First-principles data

GeAsTeSe glass (atomic ratio Ge:As:Te:Se = 8:28:40:24) by r2SCAN+rVV10 (remark: a learned potential made the glass) → optical relative permittivity ε_opt 12.9, static dielectric constant 19.7
AgAuTe in F-43m by DFT (r2SCAN) → Re(ε) at 633 nm 9.4, imaginary relative permittivity (2nk) at 633 nm 8.1
ScSbS3 in P21/m by r2SCAN+D4 → sliding barrier ΔE_slide 1.13 meV/Å²
BaSr2CoO5 in I4/mcm by r2SCAN+U and HSE06 → centre of the most intense infrared absorption band 665 cm⁻¹, IR intensity of the most intense mode 993 km/mol, sum of infrared (IR) band intensities 5395 km/mol, wavenumber of the highest-lying longitudinal polar phonon 746 cm⁻¹